First-principles data

Within r2SCAN meta-GGA, orthorhombic Hf2WO4(PO4)2 (Pbcn) is found to have a hole effective mass along the b axis of 10 mₑ, a hole effective mass along [100] of 11 mₑ and a hole mass parallel to the c-axis of 26 mₑ.

Within HSE06 hybrid DFT, hexagonal Ga2Sb (P6_3/mmc) (+1.2% [0001] uniaxial strain) is found to have a density of states within about 0.2 eV of the Fermi energy of 0.304 states/eV per atom and an applied uniaxial stress (σ > 0 for tension) of 1.289 GPa.

Within r2SCAN+U, triclinic Ca2Fe(PO4)2·2H2O (P-1) is found to have an average on-site plus induced spin moment μs per Fe of 4 Bohr magnetons.

Within HSE06 hybrid DFT, orthorhombic Zn3STe2 (C222) (-1.5% biaxial strain parallel to (001)) is found to have a lattice constant a of 4.180 angstrom, a cell length b of 6.918 angstrom, a unit-cell edge length c of 9.484 angstrom, a density of 5.854 g/cm³, a mean NN distance of 2.543 angstrom and a shortest center-to-vertex distance in the S coordination polyhedron of 2.448 angstrom.

Within r2SCAN+rVV10, Y(NH3)(BH4)3 (Cmc21) is found to have an energy above the convex hull of 8 meV per atom, a cohesive energy per atom of 3.51 eV atom⁻¹ and a density of 1.45 g/cm³.

monoclinic Sr2Ag2ZrS5 (C2/m) was studied in HSE06 + SOC, where its S (undoped, 600 K) equals -108 uV/K and its S (undoped, 900 K) equals -156 uV/K.

hexagonal BaPt3Ag2 (P6/mmm) was studied in HSE06 hybrid DFT, where its wavenumber of the lowest-lying optical phonon at the Brillouin zone centre (negative if imaginary) equals 18.46 cm⁻¹.

Pd8In2S (Immm) was studied in HSE06 hybrid DFT, where its theoretical E_gap with SO coupling equals 0.00 eV.

Co2AlGe2 (P-3m1) (-1% biaxial strain in the (0001) plane) was studied in r2SCAN meta-GGA, where its strain component in the direction normal to (0001) equals 0.588 %.

Within r2SCAN+rVV10 shifted to the HSE06 gap, KLaTiS4 (P21/m) is found to have a direct optical absorption onset E_onset at 1 μm⁻¹ of 3.25 eV, a theoretical offset of the absorption onset above the band gap of 0.22 eV, a direct optical absorption onset E_onset at 10 μm⁻¹ of 3.48 eV, a direct contribution to the absorption coefficient at 589 nm of 0.00 per μm and a theoretical maximum power conversion efficiency of a 0.5 μm thick solar cell from direct absorption of 2.5 %.

rhombohedral LiFeO3 (R-3) was studied in r2SCAN meta-GGA (remark: doubtful), where its electron band mass equals 5.60 mₑ.

Within r2SCAN meta-GGA, tetragonal Ti5VRu4 (P4/mmm) is found to have a net spin moment of 0.0 μB per atom.